First-principles data

Al2 Ca5 P6 (Pbam) by r2SCAN -> Al 3p orbital occupancy per atom 2.0, P 3p orbital occupancy per atom 4.5, occupied P 3p band center relative to the valence band maximum -2.43 eV
Mg4PdGa (C2/c) by r2SCAN -> Pd 4d orbital occupancy per atom 9.7, DOS-weighted average of E − EF over occupied Pd 4d states -3.46 eV, Ga 4s orbital occupancy per atom 1.7, DOS-weighted average of E − EF over occupied Ga 4s states -6.20 eV, Ga 4p orbital occupancy per atom 3.6, DOS-weighted average of E − EF over occupied Ga 4p states -2.27 eV
Ca1 Cl12 Cs4 Sn3 (Im-3m) by r2SCAN+rVV10 -> Cs 5p orbital occupancy per atom 6.0, occupied Cs 5p band center relative to the valence band maximum -8.79 eV, Sn 5s orbital occupancy per atom 1.9, occupied Sn 5s band center relative to the valence band maximum -5.52 eV, Sn 5p orbital occupancy per atom 1.4, Cl 3p orbital occupancy per atom 5.6
K2Yb2BiAs (P4mm) by r2SCAN+rVV10 -> K 3p orbital occupancy per atom 6.0, occupied K 3p band center relative to the valence band maximum -15.93 eV, Yb 5d orbital occupancy per atom 1.5, Yb 4f orbital occupancy per atom 13.9, occupied Yb 4f band center relative to the valence band maximum -0.07 eV, Bi 6s orbital occupancy per atom 1.6